Computed values

DFT-r2SCAN run on La5Si2Sb (space group I4/mcm) finished: net spin moment with SOC = 2.12 μB per formula unit
DFT-r2SCAN run on palladium copper telluride (Pd14CuTe) (space group Amm2) finished: net spin moment with SOC = 2.15 μB per formula unit
r2SCAN+rVV10 run on Sr5Sb3 (space group P63/mcm) finished: net spin moment with SOC = 0.96 μB per formula unit
DFT-r2SCAN run on Ti-V-Ir compound TiV2Ir (space group F-43m) finished: net spin moment with SOC = 0.85 μB per formula unit
DFT-r2SCAN run on HfZrCu3 (space group Cmcm) finished: net spin moment with SOC = 0.24 μB per formula unit
r2SCAN+rVV10 run on potassium silver uranium selenide (K2AgU3Se8) (space group Cm) finished: net spin moment with SOC = 4.70 μB per formula unit
DFT-r2SCAN run on Sc-Hf-Zr compound Sc14HfZr (space group Amm2) finished: net spin moment with SOC = 7.83 μB per formula unit
DFT-r2SCAN run on Cs4RbPu3O12 (space group I4/mmm) finished: net spin moment with SOC = 2.80 μB per formula unit
DFT-r2SCAN run on Sr-Ni-Pt compound Sr6NiPt (space group P-31c) finished: net spin moment with SOC = 0.07 μB per formula unit
r2SCAN+rVV10 run on La5Au2O2 (space group Fmmm) finished: net spin moment with SOC = 0.59 μB per formula unit
r2SCAN+rVV10 run on CsIrP (space group P4/nmm) finished: net spin moment with SOC = 0.22 μB per formula unit
DFT-r2SCAN run on Ca-Ga-Sn compound Ca8GaSn2 (space group C2/m) finished: net spin moment with SOC = 1.82 μB per formula unit
r2SCAN+rVV10 run on lanthanum antimonide (La2Sb) (space group P4/nmm) finished: net spin moment with SOC = 0.77 μB per formula unit
DFT-r2SCAN run on europium tantalum oxide (Eu2Ta2O7) (space group Cmcm) finished: net spin moment with SOC = 13.71 μB per formula unit
DFT-r2SCAN run on Ba3InSn2O9 (space group P-3m1) finished: net spin moment with SOC = 1.00 μB per formula unit
DFT-r2SCAN run on Ba-In-Bi compound Ba5In2Bi (space group I4/mcm) finished: net spin moment with SOC = 2.32 μB per formula unit